formula  space group  theory  result
hexagonal InPd$_{5}$Sc$_{3}$  P6$_{3}$/mcm  DFT-r2SCAN  ε″ (interband, 3 eV) 12; ε″ (interband, 5 eV) 9.3
orthorhombic Ba$_{2}$In$_{4}$IrRh  Amm2  DFT-r2SCAN  ε″ (interband, 0.5 eV) 45; ε″ (interband, 0.75 eV) 38; ε″ (interband, 1 eV) 30; ε″ (interband, 1.25 eV) 24; ε″ (interband, 1.5 eV) 20; ε″ (interband, 2 eV) 13
rhombohedral GaHf$_{2}$N  R-3m  DFT-r2SCAN  ε″ (interband, 0.5 eV) 26; ε″ (interband, 0.75 eV) 22; ε″ (interband, 1 eV) 25; ε″ (interband, 1.25 eV) 25; ε″ (interband, 1.5 eV) 28; ε″ (interband, 2 eV) 23
cubic AgCl$_{8}$Na$_{6}$  Fm-3m  DFT-r2SCAN  ε″ (interband, 3 eV) 1.2; ε″ (interband, 5 eV) 0.00